Task: estimate the harmonic phonons (r2SCAN+U, with PBEsol+U's Born charges) result for SrMn₂O₃ (space group Immm, orthorhombic) (element: O).
Answer: ω_upper/ω_lower of the lowest-lying phonon gap (r2SCAN+U, 1 if none) 1.06, zero-point vibrational energy (ZPVE) calculated with r2SCAN+U 48.8 meV atom⁻¹, S_vib (298 K, r2SCAN+U) 149.4 J/(mol K), r2SCAN+U harmonic constant-volume heat capacity at 298 K 128.4 J/(mol K), O-projected average phonon frequency ω_avg (r²SCAN+U) 348 cm⁻¹ and r2SCAN+U mean force constant of O 130 N/m